Simulation summary

CuMn2InSe4 in I-42m; r²SCAN+rVV10 and HSE06; highest infrared-active longitudinal optical mode frequency 250 cm⁻¹
MoO3 in Pc, monoclinic; r2SCAN; highest infrared-active longitudinal optical mode frequency 1025 cm⁻¹